DFT results

crystal	space group	functional	result
Ag2Cl2F	#9	DFT-r2SCAN	field gradient Vzz (F) 8.00 ×10²¹ V/m²; field gradient's asymmetry (F) 0.52
InSiTe3	R-3	the study of doping limits (r²SCAN+rVV10, against HSE06's band edges)	p-type doping limit above the valence-band top 0.13 eV; n-type doping limit below the conduction-band bottom -0.25 eV
SnMoO2	C2/m	DFT-r2SCAN	redness a* less yellowness b* 1.0
Ca3PdP2 (calcium palladium phosphide)	#62	DFT-r2SCAN	electron density of states mass 2.0 m_e; effective density of conduction states at 300 K 7.3e+19 per cm³; distance to the next conduction band 0.00 eV; hole mass 0.55 m_e; hole density of states mass 2.1 m_e; effective density of valence states at 300 K 7.7e+19 per cm³